First-principles data

1. Sr2CoScPO3 in P4/nmm: r2SCAN rms displacement along one axis at 0 K (Sr) 0.041 Å, rms displacement along one axis at 0 K (Co) 0.041 Å, rms displacement along one axis at 0 K (Sc) 0.039 Å, rms displacement along one axis at 0 K (P) 0.047 Å, rms displacement along one axis at 0 K (O) 0.065 Å
2. cubic copper nitride: r2SCAN rms displacement along one axis at 0 K (Cu) 0.048 Å, rms displacement along one axis at 0 K (N) 0.051 Å
3. ErCd in Pm-3m: r2SCAN rms displacement along one axis at 0 K (Er) 0.038 Å, rms displacement along one axis at 0 K (Cd) 0.045 Å
4. monoclinic Mg2V2O7 (magnesium pyrovanadate) in C2/c: r2SCAN rms displacement along one axis at 0 K (Mg) 0.052 Å, rms displacement along one axis at 0 K (V) 0.041 Å, rms displacement along one axis at 0 K (O) 0.064 Å